Compound	Space group	Functional	Energy above the hull (EAH) [meV per atom]	Theoretical density [g/cc]
BaCdPuO5	No. 15	r2SCAN+U	98	6.74